Computed values

BeGeN2 (I-42d), Ge on N's site by r2SCAN with HSE06 band edges => transition level above valence band (+3/+2) 0.88 eV, transition level below conduction band (+3/+2) 3.58 eV, transition level above valence band (+2/+1) 1.18 eV, transition level below conduction band (+2/+1) 3.28 eV, transition level above valence band (+1/0) 1.95 eV, transition level below conduction band (+1/0) 2.51 eV
Ag2BeGeSe4 (I-4), Ge on Se's site by r2SCAN with HSE06 band edges => transition level above valence band (0/-1) 1.14 eV, transition level below conduction band (0/-1) 0.56 eV
O₉S₂Zn₃ (P2₁/m, No. 11), lithium interstitial by r2SCAN with HSE06 band edges (remark: further charges may be stable) => transition level above valence band (+1/0) 5.08 eV, transition level below conduction band (+1/0) 0.54 eV
Pb5Ti5O14 (P1), interstitial H by DD-RSH-CAM (remark: further charges may be stable) => transition level above valence band (+1/0) 1.07 eV
GaPSiSr₂ (P2₁/m, No. 11), substitutional lanthanum on the strontium site, Wyckoff 2e, x = 0.23, y = 0.25, z = 0.96 by r2SCAN+rVV10 with HSE06 band edges (remark: further charges may be stable) => transition level above valence band (+1/0) 0.43 eV, transition level below conduction band (+1/0) 0.01 eV
bixbyite In₂O₃ (Ia3̄, No. 206), pair made of substitutional magnesium on the indium site and substitutional titanium on the indium site by HSE => transition level above valence band (+1/0) 0.45 eV, transition level below conduction band (+1/0) 2.16 eV
Ag2GeTeS2 (Imm2), V on Ge's site by r2SCAN+rVV10 with HSE06 band edges => transition level above valence band (0/-1) 0.88 eV, transition level below conduction band (0/-1) 0.10 eV
SrB2O4 (Pbcn), Si on B's site by r2SCAN with HSE06 band edges => transition level above valence band (+1/-1) 4.48 eV, transition level below conduction band (+1/-1) 2.35 eV
wurtzite AlAs (P63mc), Al on As's site by HSE (remark: further charges may be stable) => transition level above valence band (-1/-2) 1.58 eV, transition level below conduction band (-1/-2) 0.81 eV
CuInO₈W₂ (C2/c, No. 15), missing tungsten atom by HSE => transition level above valence band (-4/-5) 1.44 eV, transition level below conduction band (-4/-5) 0.24 eV
O₈V₂W (Cm, No. 8), substitutional fluorine on the oxygen site, crystallographic site 2a located at 0.0, 0, 0.62 by r2SCAN with HSE06 band edges (remark: further charges may be stable) => transition level above valence band (+1/0) 2.42 eV, transition level below conduction band (+1/0) 0.24 eV
Al₂B₂BaO₇ (R32, No. 155), substitutional silicon on the boron site by DD-RSH-CAM => transition level above valence band (+1/0) 5.32 eV, transition level below conduction band (+1/0) 3.92 eV, transition level above valence band (0/-1) 6.87 eV, transition level below conduction band (0/-1) 2.38 eV
Mg2CdSeS2 (Cmc21), N on S's site by HSE => transition level above valence band (0/-1) 0.84 eV, transition level below conduction band (0/-1) 2.60 eV
MgN₅O₂P₃Sr (P2₁/c, No. 14), substitutional sulfur on the nitrogen site, Wyckoff 4e, x = 0.01, y = 0.7, z = 0.8 by r2SCAN with HSE06 band edges => transition level above valence band (+1/-1) 3.86 eV, transition level below conduction band (+1/-1) 1.75 eV
diamond cubic Si (Fd-3m), S on Si's site next to a vacancy of Si by HSE (remark: at or just beyond a band edge in HSE06) => transition level above valence band (+2/+1) -0.01 eV, transition level below conduction band (+2/+1) 1.15 eV
beta-Mo₂O₈RbSm, molybdenum-on-samarium antisite by HSE (remark: 4f levels left out) => transition level above valence band (+3/+2) 0.65 eV, transition level below conduction band (+3/+2) 4.46 eV, transition level above valence band (+2/+1) 1.96 eV, transition level below conduction band (+2/+1) 3.15 eV, transition level above valence band (+1/0) 2.94 eV, transition level below conduction band (+1/0) 2.16 eV
Cl₈CsH₂Sb (P1̄, No. 2), missing hydrogen atom by HSE => transition level above valence band (+1/0) 1.84 eV, transition level below conduction band (+1/0) 1.56 eV, transition level above valence band (0/-1) 2.29 eV, transition level below conduction band (0/-1) 1.11 eV
HfO₂ (Pca2₁, No. 29), missing oxygen atom by r²SCAN => transition level above valence band (+2/+1) 2.96 eV, transition level above valence band (+1/0) 3.11 eV, transition level above valence band (0/-1) 4.47 eV, transition level above valence band (-1/-2) 4.70 eV
MgO (Fm-3m), Al on Mg's site next to a vacancy of O by r²SCAN => transition level above valence band (+3/+2) 1.44 eV, transition level above valence band (+2/+1) 2.56 eV
ordered CdGeAs₁.₅P₀.₅ (C2, No. 5), substitutional antimony on the germanium site by DD-RSH-CAM => transition level above valence band (+1/0) 0.88 eV, transition level below conduction band (+1/0) 0.00 eV
Cd4OS3 (Pmn21), N on O's site by r2SCAN with HSE06 band edges => transition level above valence band (0/-1) 0.98 eV, transition level below conduction band (0/-1) 0.79 eV
alpha-Bi₂Te₃, tellurium-on-bismuth antisite by r2SCAN+rVV10 with HSE06 band edges => transition level above valence band (+1/-1) 0.53 eV, transition level below conduction band (+1/-1) 0.32 eV
CsAsSe2 (Pbca), As on Se's site, site 8c at 0.02 0.63 0.72 by r2SCAN+rVV10 with HSE06 band edges => transition level above valence band (0/-1) 1.01 eV, transition level below conduction band (0/-1) 0.99 eV
Hg2Ge2AsP3 (C2), C on P's site, site 2b at 0 0.27 0.5 by HSE => transition level above valence band (0/-1) 0.00 eV, transition level below conduction band (0/-1) 0.49 eV
BrNTh (P4/nmm, No. 129), substitutional manganese on the thorium site by HSE => transition level above valence band (+1/0) 0.21 eV, transition level below conduction band (+1/0) 3.42 eV, transition level above valence band (0/-1) 0.25 eV, transition level below conduction band (0/-1) 3.38 eV, transition level above valence band (-1/-2) 2.54 eV, transition level below conduction band (-1/-2) 1.08 eV
Sr2YTaO6 (P21/c), N on O's site, site 4e at 0.35 0.23 0.04 by DD-RSH-CAM (remark: further charges may be stable) => transition level above valence band (+3/+2) 2.11 eV, transition level below conduction band (+3/+2) 4.78 eV, transition level above valence band (+2/0) 2.91 eV, transition level below conduction band (+2/0) 3.98 eV, transition level above valence band (0/-1) 3.27 eV, transition level below conduction band (0/-1) 3.63 eV
Br₇STa₃ (Cm, No. 8), substitutional tellurium on the bromine site, crystallographic site 2a located at 0.44, 0, 0.27 by r2SCAN+rVV10 with HSE06 band edges => transition level above valence band (+1/0) 0.04 eV, transition level below conduction band (+1/0) 1.55 eV, transition level above valence band (0/-1) 0.93 eV, transition level below conduction band (0/-1) 0.65 eV
CuPt-ordered Ga2AsP (R3m), P vacancy by r2SCAN with HSE06 band edges (remark: further charges may be stable) => transition level above valence band (+1/0) 0.60 eV, transition level below conduction band (+1/0) 1.25 eV, transition level above valence band (0/-1) 0.70 eV, transition level below conduction band (0/-1) 1.16 eV, transition level above valence band (-1/-3) 1.06 eV, transition level below conduction band (-1/-3) 0.79 eV
monoclinic O₂Zr, pair made of substitutional carbon on the oxygen site and a fluorine interstitial by PBE0 (remark: C_O–F_i(0) can rearrange into a lower defect; the host may rearrange around C_O–F_i(0); C_O–F_i(-1) can rearrange into a lower defect; the host may rearrange around C_O–F_i(-1); C_O–F_i can rearrange into a lower defect) => transition level above valence band (0/-1) 3.75 eV
GaLaOS₂ (Pbcm, No. 57), substitutional nitrogen on the oxygen site by HSE (remark: further charges may be stable) => transition level above valence band (0/-1) 0.37 eV, transition level below conduction band (0/-1) 2.67 eV
LaSb₃Te₆ (P2₁/m, No. 11), antimony-on-tellurium antisite, Wyckoff 2e, x = 0.13, y = 0.25, z = 0.48 by r2SCAN+rVV10 with HSE06 band edges => transition level above valence band (0/-1) 0.01 eV, transition level below conduction band (0/-1) 0.83 eV
sphalerite (SZn), pair made of a missing sulfur atom and a missing sulfur atom by HSE => transition level above valence band (+4/+2) 0.58 eV, transition level below conduction band (+4/+2) 2.79 eV, transition level above valence band (+2/0) 1.65 eV, transition level below conduction band (+2/0) 1.73 eV, transition level above valence band (0/-2) 2.88 eV, transition level below conduction band (0/-2) 0.50 eV